When Cs4EuCl6 (space group R-3c) is calculated with r2SCAN+rVV10, the computed minimum direct band gap is 1.10 eV.

When MnBa₂Si₂O₇Cl (space group P4bm, no. 100) is calculated with HSE06, the computed minimum direct band gap is 4.15 eV.